- ZrNbSe4 in P2/m, #10: vdW-DF-cx volume per atom 22.8 Å³ per atom
- La2Au6Ga in P-3m1, #164: r2SCAN La 5d electron count per atom (filled states) 2.1, lanthanum 5d band centre (filled states only, Fermi level at zero) -3.21 eV, La 4f electron count per atom (filled states) 0.2, lanthanum 4f band centre (filled states only, Fermi level at zero) -2.60 eV, Au 5d electron count per atom (filled states) 9.6, gold 5d band centre (filled states only, Fermi level at zero) -4.70 eV
- HfPtIn in P-62c, #190: r2SCAN bare Drude plasma energy 1.56 eV, lowest principal unscreened plasma frequency 0.95 eV, lowest-energy plasmon 13.60 eV, solar absorptance of an opaque sample 47 %, T_lum (film thickness 10 nm) 17 %, spectral width of the hyperbolic regime 0.00 eV
- LaMgSn in P6_3/mmc, #194: r2SCAN EFG V_zz (La) -4.45 ×10²¹ V/m², η_Q(La) 0.00, size of the La NMR quadrupolar coupling C_Q 22.2 MHz, highest NQR transition frequency for La 4.75 MHz, EFG V_zz (Mg) 1.90 ×10²¹ V/m², η_Q(Mg) 0.00
- LiYPb2 in P4/mmm, #123: r2SCAN volume per atom 25.5 Å³ per atom
- Ga2STe2 in Cc, #9: LDA calculated bandgap energy 1.38 eV
- HgCrIO6 in P312: r2SCAN EFG V_zz (Cr) 1.38 ×10²¹ V/m², η_Q(Cr) 0.00, size of the Cr NMR quadrupolar coupling C_Q 4.99 MHz, highest NQR transition frequency for Cr 2.49 MHz, EFG V_zz (I) 4.18 ×10²¹ V/m², η_Q(I) 0.07
- magnesium orthostannate in Pbam, #55, evaluated at temperature T = 300 K: r2SCAN phonon thermal conductivity (κ_ph) 10 W/(m K), isotopically pure lattice thermal conductivity 11 W/(m K), lattice thermal conductivity κ_L for 100 nm grains 7.1 W/(m K), lattice thermal diffusivity α_L 3.7 mm²/s, ρc_v 2.80 MJ/(m³ K), heat-capacity-weighted mean anharmonic linewidth relative to frequency (%) 2.0
- PbGaNpCl6 in P-31c, #163: r2SCAN+U Bader volume averaged over Pb sites 24.7 Å3, Bader volume averaged over Ga sites 25.8 Å3, Bader volume averaged over Np sites 21.3 Å3, Bader volume averaged over Cl sites 35.6 Å3
- CuFeCr4Se4S4 in F-43m, #216: r2SCAN m_e* (DOS) 4.2 m0, effective density of states at the conduction band edge at 300 K 2.2e+20 cm⁻³, energy offset of the next same-spin conduction band 0.00 eV, exchange splitting between the conduction band minima of the two spin channels 0.62 eV, hole effective mass m_h* 0.59 m0, effective hole mass for density of states calculations 0.90 m0
- TiSnSSe3 in Cm, -1% biaxial strain in the (100) plane: rev-vdW-DF2 volume per atom 23.7 Å³ per atom
- SrHfTe3 in C2/m, #12: HSE06 calculated minimum direct band gap 1.82 eV, calculated electronic band gap E_g with SOC included 1.01 eV, calculated spin-orbit-corrected direct band-gap energy 1.64 eV
- LiTcBr6 in C2/m, #12: r2SCAN+rVV10 volume magnetization μ_0M 0.11 T, spin polarization at E_F 98 %
- Rb2AsF5 in I4mm, #107: LDA frequency of the lowest Γ-point optical mode (negative values denote imaginary frequencies) 58.95 cm⁻¹, average electronic part of the relative permittivity 2.331, polarization-averaged long-wavelength refractive index 1.527, refractive index difference n_e − n_o -0.049
- Li2PbPaCl8 in P-1, #2: HSE06 calculated minimum direct band gap 3.31 eV
- Ba2CaMg in P4mm, #99: r2SCAN plasma frequency ω_p 2.29 eV, RMS Fermi velocity 3.69 ×10⁵ m/s, ρλ 37.9 ×10⁻¹⁶ Ω m², minimum plasma energy ħω_p 1.33 eV, largest intraband plasma frequency 2.64 eV, ρλ product along the best axis 30.2 ×10⁻¹⁶ Ω m²
- Pd2Si in P31m, Fe substituting for Pd (11-fold site), 1 in 18: PBEsol average DOS within approximately ±0.4 eV of the Fermi level 0.291 states/eV per atom, spin polarization P close to the Fermi level -27.87 %, total magnetic moment per cell 2.377 μB, maximum site-projected spin moment 2.362 μB
- BSi2As in I-42d, #122, +1.5% (001) biaxial strain, out-of-plane dimension fixed: PET-MAD-S 1.6+D3(BJ) (machine-learned potential) frequency of the lowest Γ-point optical mode (negative values denote imaginary frequencies) 156.2 cm⁻¹
- RbAgPuCl6 in P-31c: r2SCAN+U EFG V_zz (Rb) -2.14 ×10²¹ V/m², η_Q(Rb) 0.20, size of the Rb NMR quadrupolar coupling C_Q 6.90 MHz, highest NQR transition frequency for Rb 3.47 MHz, EFG V_zz (Ag) 1.21 ×10²¹ V/m², η_Q(Ag) 0.35
- ScTe4 in P4/mcc, #124: PBEsol + spin-orbit coupling Drude plasma frequency 3.1 eV, root-mean-square Fermi velocity 0.56 ×10⁶ m/s, spin-summed Fermi-level DOS 0.36 per eV per atom, electron-phonon coupling strength 0.42, transport electron-phonon coupling constant 0.42, phonon energy at which the cumulative transport electron-phonon coupling reaches half its total 10 meV
- K(H2)(SH) in Pmc2_1, #26: r2SCAN+rVV10 in-plane electron effective mass 1.1 m0, m_e* (DOS) 1.8 m0, effective density of states at the conduction band edge at 300 K 5.8e+19 cm⁻³, CB1–CB2 separation 1.37 eV, hole effective mass m_h* 1.5 m0, hole eff. mass (in-plane) 1.0 m0
- chalcopyrite magnesium silicon phosphide: derived from AMSET without the carriers' screening of phonons (r2SCAN's bands fitted to HSE06's, with spin-orbit coupling), and from the phonons' Boltzmann equation (r2SCAN) n-type zT_max at 600 K with κ_lat extrapolated from 300 K 0.0415
- Zn3P2S8 in P-4n2, #118: r2SCAN Zn c-axis RMS displacement at 298 K 0.120 Å, square root of the mean-square displacement (MSD) of Zn along an axis normal to c at 298 K 0.111 Å, P c-axis RMS displacement at 298 K 0.093 Å, square root of the mean-square displacement (MSD) of P along an axis normal to c at 298 K 0.094 Å, S c-axis RMS displacement at 298 K 0.121 Å, square root of the mean-square displacement (MSD) of S along an axis normal to c at 298 K 0.105 Å
- ZrRhSi in Pnma, #62: r2SCAN mean net atomic charge of Zr from Bader analysis 1.63 e, mean net atomic charge of Rh from Bader analysis -1.23 e, mean net atomic charge of Si from Bader analysis -0.40 e